Calculated properties

Task: estimate the DFT-PBEsol result for Ca5B3O9F (space group Cm) (+2.25% shear strain between [100] and [010]).
Answer: median energy of the optical transitions 10.14 eV, energy relative to the unstrained cell 1.014 meV/atom and shear stress 1.158 GPa

Q: What does DFT-r2SCAN give for cubic LiRbO (space group F-43m)?
A: The median energy of the optical transitions is 7.079 eV.